| Formula | Space group | Method | Result |
|---|---|---|---|
| CuO | No. 139 | GGA-PBE | unit cell volume (Z = 2) 46.56 Å³; volume per atom 11.64 Å³ |
| Bi3SbTe6 | No. 6 | MACE-MPA-0+D3(BJ) (machine-learned potential) | unit cell volume 333.5 Å³; number of atoms in the cell 10 |
| Ag3In3BiSb | No. 25 | GGA-PBEsol | unit cell volume 187.9 Å³; number of formula units Z 1 |
| SbAsTe3 | No. 12 | r²SCAN+D3(BJ) | unit cell volume 626.3 Å³; number of formula units Z 4; volume per atom 31.31 Å³ |
| D019 Fe3Ga | No. 194 | r²SCAN | unit cell volume 97.12 Å³; number of atoms in the cell 8 |
| MgGeSi2O7 | C2 | GGA-PBE | unit cell volume 233.5 Å³; number of atoms in the cell 22 |
| AgBC4N4 | No. 215 | BLYP | unit cell volume 201.2 Å³; number of atoms in the cell 10 |
| La2Se3S | Imm2 | GGA-PBEsol | unit cell volume 332.6 Å³; number of formula units Z 2 |
| Ga2Al3As5 | No. 8 | LDA | unit cell volume 447.3 Å³; number of atoms in the cell 20; volume per atom 22.37 Å³ |
| NaCl-type LiBr | - | optB86b-vdW | unit cell volume 162.2 Å³; number of formula units Z 4 |
| Al2Ti3S6Br6 | No. 162 | r²SCAN+rVV10 | unit cell volume (17 atoms) 383.2 Å³ |
| La2SnO5 | No. 62 | r²SCAN | unit cell volume (Z = 4) 524.2 Å³ |
| FeZrO4 | Pc | r²SCAN+U | unit cell volume 843.1 Å³; number of formula units Z 12 |
| CuSnSb2 | No. 160 | GGA-PBEsol | unit cell volume (hexagonal axes, Z = 3) 352.3 Å³ |
| InSc | P4/mmm | LDA | unit cell volume 41.23 Å³; number of formula units Z 1 |
| spinel CdCr2Se4 | No. 227 | GGA-PBE | unit cell volume 1280 Å³; number of atoms in the cell 56 |
| MgHg2 | No. 62 | r²SCAN | unit cell volume (Z = 4) 262.3 Å³ |
| LaSiBO5 | P31 | r²SCANh | unit cell volume (Z = 3) 275.5 Å³ |
| K2TaBr4I2 | No. 139 | vdW-DF2 | unit cell volume 663.0 Å³; number of atoms in the cell 18 |
| Sc8RuCu2 | No. 12 | GGA-PBEsol | unit cell volume 430.4 Å³; number of atoms in the cell 22; volume per atom 19.56 Å³ |
| Ti2Au3Ag | P4mm | GGA-PBEsol | unit cell volume (Z = 1) 98.60 Å³ |
| TiAl3 | No. 139 | r²SCAN | unit cell volume 498.9 Å³; number of atoms in the cell 32 |
| KNb2O4F2 | No. 154 | r²SCAN | unit cell volume 385.8 Å³; number of atoms in the cell 27 |
| NaCaP | No. 216 | mBEEF | unit cell volume (12 atoms) 310.2 Å³ |